V₈O₉ (space group R3̄c, No. 167) by r2SCAN+U => mean atomic volume 10 Å3/atom
BaPd₂Ge (space group Pmmn, No. 59) by r²SCAN => Ba 5d partial density of states at the Fermi level per eV per Ba atom 0.35, Pd 4d partial density of states at the Fermi level per eV per Pd atom 0.22, Ge 4s partial density of states at the Fermi level per eV per Ge atom 0.038, Ge 4p partial density of states at the Fermi level per eV per Ge atom 0.48
Zr₄Ir₃Pd (space group Pm, No. 6) by r²SCAN => theoretical Eg 0.0 eV
SrAu2AgZn2 (space group P-3m1), (10-10) surface, 15.4 Å film by HSE06 => average DOS within approximately ±0.2 eV of the Fermi level 0.324 states/eV per atom
Pt2CoNi (space group C2/m) by r²SCAN => avg. NN distance at the Pt site (12 neighbors) 2.671 Å
BaZrGe₂O₇ (space group C2, No. 5), p-type transport by r2SCAN with spin–orbit coupling => thermoelectric power at 600 K and a carrier density of 1e+18 cm⁻³ 785 uV/K, thermoelectric power at 600 K and a carrier density of 1e+19 cm⁻³ 587 uV/K, thermoelectric power at 600 K and a carrier density of 1e+20 cm⁻³ 389 uV/K, thermoelectric power at 600 K and a carrier density of 1e+21 cm⁻³ 198 uV/K
γ-germanium nitride (space group Fd3̄m, No. 227), at a temperature of 600 K by r²SCAN => phonon thermal conductivity (κph) 22 W/m-K, lattice thermal conductivity κ_pure of isotopically pure material 22 W/m-K, κph with boundary scattering for 100 nm grains 11 W/m-K, lattice contribution to the thermal diffusivity 5.8 mm²/s, isochoric volumetric heat capacity 3.72 MJ/(m³ K), heat-capacity-weighted mean anharmonic linewidth relative to frequency (%) 1.7
In2Si4O11 (space group P-1) by HSE06+D3(BJ) => bulk modulus B0 69 GPa
amorphous In2O3, Gd on In's site, mean over sites by r²SCAN (remark: the same calculation in HSE06 failed its lab check; a learned potential made the glass) => transition level ε(+/0) measured from the VBM 0.02 eV
CaHoCuSe₂S (space group Cmcm, No. 63) by r²SCAN => average electron effective mass 0.62 m₀
MgTeO₄ (space group P2/c, No. 13), O interstitial, atomic chemical potentials pinned by the products of host decomposition by r2SCAN with HSE06 band edges (remark: further charges may be stable) => formation energy at the VBM for charge state +1 2.34 eV, formation energy at the VBM for charge state 0 3.57 eV, formation energy at the VBM for charge state -1 7.60 eV, formation energy at the VBM for charge state -2 11.38 eV
NiAg₃ (space group I4/mmm, No. 139) by r²SCAN => ρ_calc 10.23 g/cm^3, unit-cell parameter a 3.984 Å, c-axis lattice parameter 7.822 Å
HfTaGa (space group Ima2, No. 46) by r²SCAN => electric field gradient Vzz at Hf -8.16 ×10²¹ V/m², EFG asymmetry parameter η at the Hf site 0.19, unsigned quadrupole coupling constant (QCC) of Hf 665 MHz, highest-frequency Hf NQR line 142 MHz, electric field gradient Vzz at Ta -10.1 ×10²¹ V/m², EFG asymmetry parameter η at the Ta site 0.65
Zn₂CrTa₂O₈ (space group P1̄, No. 2) by r2SCAN+U (remark: without scattering by spins) => lattice thermal conductivity along the a axis at 300 K from the Boltzmann transport equation with r2SCAN+U 4.78 W/m-K, κ_lat,b (300 K, BTE, r²SCAN+U) 3.52 W/m-K, r²SCAN+U Boltzmann transport lattice thermal conductivity κ_lat along [001] at 300 K 2.94 W/m-K, largest principal value of the r2SCAN+U BTE lattice thermal conductivity tensor at 300 K 4.92 W/m-K, κl,avg (300 K, isotopically pure, BTE, r²SCAN+U) 3.70 W/m-K
ordered In₀.₄Ga₀.₆P₀.₈Sb₀.₂ (space group Cm, No. 8) by HSE06 => ρ_calc 4.729 g/cm^3, mean nearest-neighbour distance 2.429 Å, unit-cell parameter a 13.55 Å, lattice parameter b 4.074 Å, c-axis lattice parameter 9.997 Å, β (conventional cell) 119.4 deg
Hf₃Co₂Ir (space group P4/mmm, No. 123) by r²SCAN => N(EF) 0.52 per eV per atom
LiCu₂Si (space group Fm3̄m, No. 225), under 5 GPa by LDA (remark: without LO-TO splitting) => ω_max(Γ) 481 cm⁻¹
AlAs₁₋ₓPₓ (x = 0.9375)/InₓAl₁₋ₓP (x = 0.3125) heterojunction, pseudomorphic on AlP(001) by HSE06 with spin–orbit coupling => conduction band discontinuity ΔEc (positive if higher in the second layer) 0.120 eV, valence band discontinuity ΔEv (positive if higher in the first layer) -0.274 eV, theoretical bandgap of the first layer 2.185 eV, theoretical bandgap of the second layer 2.031 eV
Pb₃CuSiSe₄Br₃ (space group P6₃, No. 173) by r²SCAN => formation energy from the elements -0.7 eV atom⁻¹
CsK2PuF6 (space group R3) by r2SCAN+U => saturation magnetisation μ_0M_s 0.26 T
lithium zinc bromide (space group P4̄2m, No. 111) by r2SCAN+D3(BJ) => formation energy from the elements -1.6 eV atom⁻¹
Sc₅Si₂Se₂ (space group Cmce, No. 64) by r²SCAN => maximum ρλ over the transport axes 34.4 ×10⁻¹⁶ Ω m², degree of spin polarization of the current 13 %
B2 HfOs, (100) slab by r²SCAN => E_surf 3.0 J m-2
ordered In₀.₅Ga₀.₂₅Al₀.₂₅Sb₀.₅As₀.₅ (space group Cm, No. 8), under uniaxial strain of +1.6% in the [001] direction by PET-OMat-S+D3(BJ) (machine-learned potential) => E_strained − E_unstrained 1.500 meV per atom, uniaxial stress σ (positive in tension) 1.068 GPa
Ba₂Au₃AlSn₄ (space group P4̄m2, No. 115) by r²SCAN => unsigned quadrupole coupling constant (QCC) of Al 6.65 MHz, highest-frequency Al NQR line 2.00 MHz
RhSi3P3 (space group P21) by r²SCAN => stiffness coefficient c46 -2.2 GPa
ZrAgGa₂ (space group P4/mmm, No. 123), under 3 GPa by PET-OMAD-S (machine-learned potential) => minimum optical phonon frequency ω_min at the Γ point (imaginary modes negative) 89.54 cm⁻¹
Bi₃SbSe₃Te₃ (space group R3m, No. 160) by vdW-DF-cx => hole effective mass (harmonic mean over directions) 0.322 m₀
RbLuS₂(0001) deposited on KN₃(100) by r2SCAN+rVV10 => interface separation energy 0.14 J m-2, shortest interfacial contact distance 3.11 Å, interface dipole -0.21 eV
SrYAgS₃ (space group P2₁/m, No. 11) by HSE06 => theoretical Eg 2.0 eV
LiI(100) deposited on cubic SrZrO₃(100) by r2SCAN+rVV10 => shortest interfacial contact distance 1.90 Å, interface dipole 2.68 eV
RbUSeS (space group R3m) by r2SCAN+rVV10 => R at λ = 450 nm 16 %, R at λ = 550 nm 12 %, R at λ = 633 nm 10 %, R at λ = 650 nm 11 %